DFT results

orthorhombic GaTa$_{4}$GeC$_{2}$ (Amm2) by PET-OMAD-S (machine-learned potential) → unit-cell volume (Z = 2) 223.6 Å³
ZnIn2S2Se2 (P1) by MACE-MPA-0 (machine-learned potential) → cell volume V 188.2 Å³, number of atoms in the cell 7
cubic ZnTi$_{3}$C (Pm$\bar{3}$m) by rSCAN → unit cell volume 71.30 Å³, number of formula units Z 1
trigonal In$_{3}$N$_{2}$P (P3m1) by SevenNet-0 (machine-learned potential) → cell volume (Z = 2) 229.3 Å³, volume per atom 19.11 Å³
LaY3Co2In2 (Cm) by DFT (PBEsol) → unit cell volume 376.9 Å³, number of atoms in the cell 16, volume per atom 23.56 Å³
ZnCd2HgSe4 (Cm) by r2SCAN+SOC → unit cell volume 436.8 Å³, number of formula units Z 2
hexagonal ordered ZrZnGa$_{0.5}$Al$_{0.5}$ (P$\bar{6}$m2) by DFT (PBEsol) → conventional cell volume (6 atoms) 101.3 Å³
orthorhombic Pb$_{2}$AcNaS$_{4}$ (F222) by PET-OMat-S+D3(BJ) (machine-learned potential) → cell volume 827.1 Å³, number of formula units Z 4, volume per atom 25.85 Å³
monoclinic PbSnLi$_{4}$S$_{4}$Se$_{2}$ (Cm) by PET-OMAD-S (machine-learned potential) → unit cell volume 558.5 Å³, number of formula units Z 2, volume per atom 23.27 Å³
B2 nickel monoaluminide (Pm$\bar{3}$m) by DFT (PBEsol) → cell volume V 23.44 Å³, number of formula units Z 1
hexagonal PbKAs (P6$_{3}$/mmc) by DFT (PBEsol) → volume of the unit cell 202.9 Å³, number of formula units Z 2
Mg2LaNi (Cmcm) by PET-OMat-S (machine-learned potential) → unit-cell volume 356.3 Å³, number of formula units Z 4
orthorhombic Ga$_{2}$InZnBa (Imm2) by DFT-LDA → volume of the unit cell (Z = 2) 222.1 Å³
tetragonal strontium titanium oxide (I4/mcm) by DFT (PBEsol) → unit cell volume (Z = 4) 235.1 Å³
monoclinic SnZrSe$_{4}$ (P2/m) by PBE+D3(BJ) → unit cell volume (6 atoms) 151.0 Å³
tetragonal ScCaAs (P4/nmm) by DFT (PBEsol) → unit cell volume 136.3 Å³, number of atoms in the cell 6, volume per atom 22.72 Å³
CuAlGaTe4 (P222) by DFT (PBEsol) → unit-cell volume 199.5 Å³, number of formula units Z 1, volume per atom 28.50 Å³
YAc2ScO6 (R3) by DFT (r2SCAN) → volume of the conventional unit cell (hexagonal axes) 450.9 Å³, number of atoms in the cell 30
hexagonal Zn$_{3}$Pd (P6$_{3}$/mmc) by r2SCAN+SOC → unit-cell volume 110.9 Å³, number of atoms in the cell 8, volume per atom 13.86 Å³
hexagonal ordered Hf$_{0.5}$Zr$_{1.5}$PbAs (P$\bar{6}$m2) by DFT (PBEsol) → unit-cell volume (16 atoms) 353.4 Å³
monoclinic La$_{6}$NO$_{5}$ (C2/m) by DFT (r2SCAN) → unit cell volume (24 atoms) 414.9 Å³
orthorhombic magnesium hafnate (Cmcm) by mBEEF → unit cell volume (20 atoms) 218.1 Å³
trigonal MgRaPH (P3m1) by rVV10+SOC → conventional cell volume 92.12 Å³, number of atoms in the cell 4
hexagonal auric fluoride (P6$_{1}$22) by r2SCAN+rVV10 → unit-cell volume (24 atoms) 356.2 Å³
PbHg4S3Se2 (C2/m) by DFT (r2SCAN) → volume of the unit cell 461.5 Å³, number of formula units Z 2
orthorhombic Al$_{2}$ZnIr$_{2}$MnZr$_{2}$ (Fmm2) by MACE-MPA-0 (machine-learned potential) → unit cell volume (Z = 8) 1010 Å³
tetragonal AlCu$_{2}$Co$_{2}$ (I4/mmm) by hybrid DFT (HSE06) (remark: doubtful) → unit-cell volume 126.9 Å³, number of formula units Z 2
monoclinic Al$_{2}$GaInP$_{4}$ (Pm) by optB88-vdW → volume of the conventional unit cell 360.6 Å³, number of formula units Z 2, volume per atom 22.54 Å³
trigonal Ca$_{2}$OCl$_{2}$ (P$\bar{3}$m1) by rVV10 → volume of the unit cell 105.6 Å³, number of atoms in the cell 5
rhombohedral InLi$_{2}$KF$_{6}$ (R$\bar{3}$) by DFT (PBEsol) → unit-cell volume (hexagonal axes) 448.6 Å³, number of atoms in the cell 30
NiCuIn4 (P4/mmm) by hybrid DFT (HSE06) → unit-cell volume (Z = 1) 121.8 Å³, volume per atom 20.31 Å³
rhombohedral Sr$_{2}$PAt (R$\bar{3}$m) by r2SCAN+rVV10 → unit cell volume (hexagonal axes) 423.7 Å³, number of atoms in the cell 12